RPBE run on Mn3Fe2 (R-3m), (01-15) surface plane (remark: relaxed again to an a axis 7% shorter than its try's) finished: Ead of H using RPBE = -0.54 eV, Ead of Cl using RPBE = -1.33 eV, RPBE adsorption energy difference E_ads(H) − E_ads(Cl) = 0.80 eV